Calculations on Ir$_2$Ru$_4$CrTi [Cmmm] with PET-OMat-S (machine-learned potential) yield a bulk modulus K of 257 GPa.

Calculations on V$_{16}$Zn$_{15}$CaO$_{48}$ [P1] with r²SCAN+U yield a cell volume per atom of 11 A^3/atom.